Calculated properties

| Formula | Symmetry | Theory | Result |
|---|---|---|---|
| BaPuF6 | R-3m | r2SCAN+U | energy above hull 108 meV/atom; density 3.82 g/cm³ |
| Cu2ZnSiS2Te2 | C2 | PET-MAD-S 1.6 (machine-learned potential) | volume 21.9 Å³/atom |